Simulation summary

r2SCAN+rVV10 gives SrCa₂I₆ in P312 a conventional cell volume of 377.7 Å³ and a number of atoms in the cell of 9. r²SCAN gives CsCr3O8 in P-3 a volume of the unit cell of 195.8 Å³ and a number of atoms in the cell of 12. r²SCAN gives Sc₂ReTc₃ in P6₃/mmc a unit cell volume (12 atoms) of 202.3 Å³. r²SCAN predicts that Ti₈InPb in P4/m has a cell volume (10 atoms) of 182.0 Å³. PBEsol gives Co₃CuAl₂ in P3m1 a conventional cell volume (Z = 1) of 69.83 Å³ and a volume per atom of 11.64 Å³. SevenNet-0+D3(BJ) (machine-learned potential) predicts that InAlO₃ in R3m has a cell volume (hexagonal axes, Z = 3) of 184.4 Å³. MS2 gives Cu₆Ga₂N in Fm-3m a volume of the conventional unit cell (36 atoms) of 422.5 Å³ and a volume per atom of 11.74 Å³. MACE-MPA-0 (machine-learned potential) gives Sb₂S₃ in P2₁/m (remark: doubtful: it relaxed to a cell whose proportions differ from the given one's by over 8%) a cell volume (10 atoms) of 278.9 Å³. PBEsol gives LuPtGe₃ in I4mm a volume of the unit cell (10 atoms) of 188.5 Å³. PET-OMAD-S (machine-learned potential) predicts that CdGa₄Sb₄Te in Cm has a conventional cell volume (20 atoms) of 591.8 Å³. r²SCAN gives RbNbO₃ in R3m a cell volume V (hexagonal axes, Z = 3) of 205.8 Å³. PBEsol predicts that Ag₄Zn₂Ga₅ in C2/m has a volume of the unit cell (Z = 2) of 358.7 Å³. LDA gives Sn₃C in P3m1 a volume of the unit cell of 91.01 Å³ and a number of formula units Z of 1. SevenNet-l3i5 (machine-learned potential) predicts that Ni₃AuIn₈ in Ibam has a cell volume V (Z = 4) of 953.5 Å³ and a volume per atom of 19.86 Å³. r2SCAN+rVV10 predicts that WSe₂ in R-3m has a unit cell volume (hexagonal axes) of 183.3 Å³ and a number of atoms in the cell of 9. r²SCAN predicts that Cu₅Zn₄Al in R-3m has a cell volume (hexagonal axes) of 375.6 Å³ and a number of formula units Z of 3. rev-vdW-DF2 predicts that hexagonal close-packed Zn has a conventional cell volume (2 atoms) of 29.30 Å³. r²SCAN gives KHO in P2₁/c a cell volume V of 163.0 Å³, a number of formula units Z of 4 and a volume per atom of 13.58 Å³. HSE06 gives Hg₂ZnTe₃ in Imm2 a conventional cell volume of 396.6 Å³, a number of formula units Z of 2 and a volume per atom of 33.05 Å³. rVV10 gives PtSSe in P-3m1 a cell volume of 123.2 Å³ and a number of atoms in the cell of 6. r2SCAN+U predicts that MgFeSnF6 in C2 has a conventional cell volume of 254.7 Å³ and a number of atoms in the cell of 18. r²SCAN predicts that Cs₂CdTiMo₄O₁₆ in P-1 has a unit cell volume of 468.2 Å³ and a number of formula units Z of 1. MACE-MPA-0 (machine-learned potential) predicts that Ta₆WC₇ in C2/m has a unit cell volume of 310.3 Å³ and a number of atoms in the cell of 28. r2SCAN+rVV10 predicts that Rb₄EuI₆ in R-3c has a unit cell volume (hexagonal axes) of 3020 Å³ and a number of atoms in the cell of 66.